DFT results

Q: What does optB86b-vdW give for AlAu$_{2}$BaZn (I-4m2)?
A: The volume of the unit cell is 228.2 Å³ and the number of atoms in the cell is 10.

Q: What does r2SCAN meta-GGA give for CdSe$_{4}$SnZn (I-4)?
A: The cell volume V (14 atoms) is 384.6 Å³.

Task: estimate the AM05+U result for HfO$_{2}$ (P3$_{1}$21).
Answer: cell volume V 219.0 Å³ and number of atoms in the cell 9

Task: estimate the r2SCAN meta-GGA result for HfO$_{6}$Pb$_{2}$Ti (Pmm2).
Answer: volume of the unit cell 136.0 Å³, number of atoms in the cell 10 and volume per atom 13.60 Å³

Task: estimate the r2SCAN meta-GGA result for InK$_{3}$S$_{3}$ (C2/m).
Answer: conventional cell volume (28 atoms) 866.9 Å³ and volume per atom 30.96 Å³

Q: What does SevenNet-0 (machine-learned potential) give for Ga$_{4}$Sr (I4/mmm)?
A: The cell volume is 218.8 Å³ and the number of formula units Z is 2.

Q: What does AM05 give for F$_{6}$RbSb (R-3)?
A: The cell volume V (hexagonal axes) is 427.8 Å³ and the number of atoms in the cell is 24.

Task: estimate the PBEsol+D3(BJ) result for BInP$_{2}$ (Pmc2$_{1}$).
Answer: unit cell volume (8 atoms) 135.8 Å³

Q: What does PET-OMat-S (machine-learned potential) give for MgS$_{2}$Zn (P3m1)?
A: The cell volume is 86.69 Å³, the number of atoms in the cell is 4 and the volume per atom is 21.67 Å³.

Task: estimate the r2SCAN+rVV10 result for ISnY (R-3m).
Answer: cell volume (hexagonal axes) 587.3 Å³ and number of atoms in the cell 18

Task: estimate the HISS result for BrCdCl$_{5}$IrRb (P1).
Answer: unit-cell volume 275.0 Å³, number of atoms in the cell 9 and volume per atom 30.56 Å³

Task: estimate the DFT (PBE) result for IrRu (P-6m2).
Answer: unit cell volume (Z = 1) 28.22 Å³

Q: What does DFT (PBEsol) give for Pb$_{10}$SSe$_{8}$Te (P-1)?
A: The unit cell volume (20 atoms) is 572.4 Å³ and the volume per atom is 28.62 Å³.

Q: What does r2SCAN+rVV10 give for Tb3Se4 (I-43d)?
A: The unit cell volume is 651.3 Å³ and the number of formula units Z is 4.

Q: What does DFT (PBEsol) give for Ag$_{5}$Mg$_{4}$PdPt$_{2}$ (Cm)?
A: The unit cell volume is 392.8 Å³ and the number of atoms in the cell is 24.

Task: estimate the DFT-LDA result for SrSn2Te3 (P-3m1).
Answer: cell volume 195.9 Å³, number of formula units Z 1 and volume per atom 32.65 Å³

Task: estimate the DFT (PBEsol) result for Co$_{3}$Cu$_{2}$Ni$_{2}$ (C2/m).
Answer: conventional cell volume (14 atoms) 149.0 Å³ and volume per atom 10.64 Å³

Q: What does r2SCAN+rVV10 give for F$_{4}$O$_{2}$Zn$_{2}$ (C2/m)?
A: The cell volume V (Z = 2) is 242.1 Å³.

Q: What does DFT (PBEsol) give for MoSi$_{2}$Zr$_{2}$ (P4/mbm)?
A: The conventional cell volume is 167.4 Å³ and the number of atoms in the cell is 10.

Task: estimate the rVV10 result for Pt$_{2}$S$_{4}$Se$_{4}$SnW (C2/m).
Answer: cell volume 529.3 Å³ and number of atoms in the cell 24

Q: What does vdW-DF-C09 give for Hf2S3Se (Cm) (remark: doubtful: it relaxed to a cell whose proportions differ from the given one's by over 8%)?
A: The cell volume V is 263.2 Å³, the number of formula units Z is 2 and the volume per atom is 21.94 Å³.

Q: What does r2SCAN meta-GGA give for Au$_{2}$GaGe (R3m)?
A: The cell volume (hexagonal axes) is 231.2 Å³, the number of atoms in the cell is 12 and the volume per atom is 19.27 Å³.

Q: What does HSE06 hybrid DFT give for AgGaZr (P6$_{3}$/mmc)?
A: The unit cell volume is 110.4 Å³ and the number of atoms in the cell is 6.

Q: What does DFT (PBEsol) give for CN$_{2}$NbTa$_{2}$ (Amm2)?
A: The unit cell volume is 137.3 Å³ and the number of atoms in the cell is 12.